Computed values

chalcopyrite ZnGeP2 (space group I-42d)
functional: SevenNet-l3i5 (machine-learned potential)
cell volume V (Z = 4): 328.4 Å³

cubic Cs<sub>6</sub>OTe<sub>2</sub> (space group Fm-3m)
functional: N12
cell volume V: 1557 Å³
number of atoms in the cell: 36
volume per atom: 43.26 Å³

Sn3Si5 (space group Cmm2)
functional: r2SCAN meta-GGA
cell volume V: 401.7 Å³
number of formula units Z: 2
volume per atom: 25.11 Å³

orthorhombic BaLaTe<sub>4</sub> (space group Pmma)
functional: r2SCAN meta-GGA
cell volume V: 416.0 Å³
number of formula units Z: 2

hexagonal Ag<sub>4</sub>Pd<sub>2</sub>GaAl (space group P-6m2)
functional: SevenNet-l3i5 (machine-learned potential)
cell volume V: 141.2 Å³
number of formula units Z: 1

orthorhombic Ti<sub>3</sub>NbRu<sub>4</sub> (space group Pmmm)
functional: r²SCAN+SOC
cell volume V (8 atoms): 118.1 Å³

trigonal ZrSSe (space group P3m1)
functional: DFT-LDA
cell volume V: 66.50 Å³
number of formula units Z: 1
volume per atom: 22.17 Å³

monoclinic AlGaSbAs (space group Cm)
functional: DFT (PBEsol)
cell volume V: 413.9 Å³
number of formula units Z: 4

Ru3NiAl4 (space group Cmmm)
functional: r²SCAN-L
cell volume V (Z = 2): 208.7 Å³

rhombohedral CdGa<sub>2</sub>AsPO<sub>7</sub> (space group R3)
functional: DFT (PBEsol)
cell volume V (hexagonal axes): 524.5 Å³
number of formula units Z: 3

AlGa2F9 (space group P-3m1)
functional: DFT (PBEsol)
cell volume V (Z = 1): 154.7 Å³

ferroelectric LiTaO3 (space group R3c)
functional: PET-MAD-S 1.6 (machine-learned potential)
cell volume V (hexagonal axes): 314.2 Å³
number of formula units Z: 6

orthorhombic K<sub>2</sub>Cu<sub>7</sub>ZnS<sub>6</sub> (space group Cmm2)
functional: r2SCAN meta-GGA
cell volume V (Z = 2): 562.9 Å³

Ni3Ti5Cl24 (space group P-31m)
functional: r²SCAN+U+rVV10
cell volume V (32 atoms): 761.0 Å³
volume per atom: 23.78 Å³

wurtzite AlSb (space group P6<sub>3</sub>mc)
functional: DFT (PBE)
cell volume V (4 atoms): 121.6 Å³

BiInTeS2 (space group Pm)
functional: rVV10
cell volume V: 282.1 Å³
number of atoms in the cell: 10

monoclinic Pt<sub>5</sub>Ge<sub>2</sub>Si<sub>3</sub> (space group C2/m)
functional: r2SCAN meta-GGA
cell volume V: 328.0 Å³
number of formula units Z: 2

orthorhombic Al<sub>3</sub>GaPAsSb<sub>2</sub> (space group Amm2)
functional: PBEsol+D3(BJ)-ATM
cell volume V: 391.0 Å³
number of formula units Z: 2

cubic CaZn<sub>3</sub>O<sub>4</sub> (space group P-43m)
functional: SevenNet-l3i5 (machine-learned potential)
cell volume V: 108.8 Å³
number of atoms in the cell: 8

MoFe2B2 (space group P4/mbm)
functional: r2SCAN meta-GGA
cell volume V: 195.0 Å³
number of formula units Z: 4

ZrAl2Ge (space group I4/mmm)
functional: r2SCAN meta-GGA
cell volume V (8 atoms): 138.3 Å³

PtNiGe2 (space group Pmc21)
functional: DFT (PBEsol)
cell volume V (8 atoms): 117.1 Å³

Ag2Zn2Sn (space group P4/mbm)
functional: r2SCAN meta-GGA
cell volume V (Z = 2): 182.1 Å³
volume per atom: 18.21 Å³

orthorhombic CsO<sub>4</sub>I
functional: HSE06 hybrid DFT
cell volume V (24 atoms): 539.7 Å³